With DFT (PBE), we obtain for Ni2Ge [P63/mmc] a unit cell volume (Z = 2) of 72.78 Å³.

Calculations on Cd3Zn3STe5 [P3m1] with PET-OMat-S+D3(BJ) (machine-learned potential) yield a unit cell volume of 357.2 Å³, a number of atoms in the cell of 12 and a volume per atom of 29.76 Å³.

With RPBE, we obtain for Pd3Sb2Se2 [C2/m] a unit cell volume (28 atoms) of 623.0 Å³.

Calculations on InGa2N3 [I-4m2] with PBE+D3(BJ) yield a unit cell volume (12 atoms) of 156.0 Å³.

With hybrid DFT (HSE06), we obtain for NaGaSe2O8 [C2/m] a unit cell volume (24 atoms) of 323.9 Å³ and a volume per atom of 13.50 Å³.

Calculations on YZn3P3 [P63/mmc] with DFT (r2SCAN) yield a unit cell volume (14 atoms) of 270.5 Å³ and a volume per atom of 19.32 Å³.

With DFT (r2SCAN), we obtain for CrB-type YSi [Cmcm] a unit cell volume (8 atoms) of 173.8 Å³.

With DFT (r2SCAN), we obtain for V3Ru5 [Pbam] a unit cell volume of 215.2 Å³ and a number of atoms in the cell of 16.

Calculations on Pt2AuAg3 [P-3m1] with EAM (force field) yield a unit cell volume (12 atoms) of 191.2 Å³.

With r2SCAN+rVV10, we obtain for KCa4Co8GaGe7 [I4mm] a unit cell volume (Z = 2) of 754.7 Å³.

Calculations on YHfNbH3 [P4/nmm] with DFT (r2SCAN) yield a unit cell volume (12 atoms) of 153.4 Å³ and a volume per atom of 12.78 Å³.

With DFT (PBEsol), we obtain for Ru2CoNiAl4 [P4/mmm] a unit cell volume (Z = 1) of 99.32 Å³.

With DFT (PBE), we obtain for Hf2Zr4C3N3 [C2/m] a unit cell volume (Z = 2) of 298.9 Å³.

With DFT (PBE), we obtain for BaGaGeH [P3m1] a unit cell volume of 87.75 Å³ and a number of formula units Z of 1.

Calculations on GaPbIO6 [P312] with r2SCAN+rVV10 yield a unit cell volume of 122.6 Å³, a number of atoms in the cell of 9 and a volume per atom of 13.62 Å³.

With DFT (r2SCAN), we obtain for Ba3InTc2O9 [P63/mmc] a unit cell volume (Z = 2) of 423.3 Å³.

With SevenNet-0 (machine-learned potential), we obtain for Pt4Co4Al [I4/mmm] a unit cell volume (18 atoms) of 241.5 Å³.

Calculations on AgNiP [F-43m] with DFT (PBEsol) yield a unit cell volume (Z = 4) of 175.0 Å³.

Calculations on Mg2MnB6 [Pbam] with DFT (r2SCAN) yield a unit cell volume (Z = 4) of 322.6 Å³.

Calculations on NiAs-type PtBi [P63/mmc] with SCAN yield a unit cell volume of 89.15 Å³ and a number of formula units Z of 2.

With DFT (r2SCAN), we obtain for Ca2Sn3O8 [R-3m] a unit cell volume (hexagonal axes) of 542.9 Å³ and a number of formula units Z of 3.

With DFT (r2SCAN), we obtain for VMnNi2Sb2 [P-4m2] a unit cell volume of 101.7 Å³ and a number of atoms in the cell of 6.

Calculations on Ba3FeC4 [P-1] with DFT (PBEsol) yield a unit cell volume (8 atoms) of 159.9 Å³ and a volume per atom of 19.99 Å³.

Calculations on Ni2B [I4/mcm] with DFT (PBEsol) yield a unit cell volume (12 atoms) of 101.9 Å³ and a volume per atom of 8.488 Å³.

With DFT (r2SCAN), we obtain for Al3BC3 [Imm2] a unit cell volume (14 atoms) of 142.9 Å³.

Calculations on Sc3InN4 [Pmmn] with r2SCAN+D3(BJ)-ATM+SOC yield a unit cell volume (16 atoms) of 185.7 Å³.

Calculations on NaLi5Co8Al10 [P4mm] with DFT (PBEsol) yield a unit cell volume (24 atoms) of 341.5 Å³.

Calculations on In2AlNAs2 [I-4m2] with HISS yield a unit cell volume of 255.3 Å³ and a number of atoms in the cell of 12.

Calculations on Cd2AlPN4 [Pmn21] with DFT (LDA) yield a unit cell volume of 188.0 Å³ and a number of atoms in the cell of 16.

Calculations on TiAl2 [P6/mmm] with DFT (r2SCAN) yield a unit cell volume of 47.70 Å³ and a number of formula units Z of 1.

Calculations on PdTe [Fm-3m] with r2SCAN+rVV10 yield a unit cell volume of 170.9 Å³ and a number of atoms in the cell of 8.

Calculations on In2Sn2O7 [Fd-3m] with DFT (PBE) yield a unit cell volume (Z = 8) of 1118 Å³.